First-principles data

LaPt$_{2}$In (R$\bar{3}$m, rhombohedral) by r2SCAN meta-GGA → λ$_{dip}$ (reflectance) 460 nm, dip reflectance 44 %
dittmarite-type NH4NiPO4·H2O by r2SCAN+U+rVV10 → principal component of the electric field gradient at the nitrogen site 0.91 ×10²¹ V/m², quadrupole asymmetry parameter for nitrogen 0.93, magnitude of e²qQ/h at the N site 0.452 MHz, highest N NQR frequency 0.444 MHz, principal component of the electric field gradient at the nickel site -0.77 ×10²¹ V/m², quadrupole asymmetry parameter for nickel 0.24
Cs2WO4 (Pnma), (100) surface, ending in Cs over 3 O, W and CsO by r2SCAN meta-GGA → filled surface-state level above E$_{v}$ 0.62 eV, mean tensile surface stress (τ$_{11}$ + τ$_{22}$)/2 0.1 N/m
BDyNi4 (#191) by r2SCAN meta-GGA → unscreened free-electron (Drude) plasma energy 3.69 eV, minimum Drude plasma frequency over polarization directions 2.90 eV, position of the lowest plasmon resonance 14.85 eV, plasmonic quality factor −ε$_{1}$/ε$_{2}$ at 633 nm 0.22, solar absorptivity of the opaque material 37 %, daylight transmission at 10 nm thickness 20 %